Computed values

1. PdRu5Si4 (P4/mmm): DFT (PBEsol) volume of the conventional unit cell (10 atoms) 126.9 Å³, volume per atom 12.69 Å³
2. HfSi3O8 (P-4m2): DFT (PBEsol) conventional cell volume 238.0 Å³, number of formula units Z 1
3. Sn3Au2Ca (C2/m): DFT (r2SCAN) volume of the conventional unit cell 586.3 Å³, number of formula units Z 4
4. Ba2CuTaTe5 (P-1): DFT (r2SCAN) unit cell volume 2475 Å³, number of atoms in the cell 72
5. CuNiO5P (C2/c): DFT (r2SCAN) cell volume (Z = 4) 334.7 Å³
6. Zr3HfO8 (I-42m): MACE-MPA-0+D3(BJ) (machine-learned potential) volume of the conventional unit cell 274.3 Å³, number of formula units Z 2, volume per atom 11.43 Å³
7. Cd2Mg2TeS3 (Cm): DFT (r2SCAN) conventional cell volume 420.7 Å³, number of formula units Z 2
8. chalcopyrite AlAgS2: vdW-DF-cx conventional cell volume (16 atoms) 334.9 Å³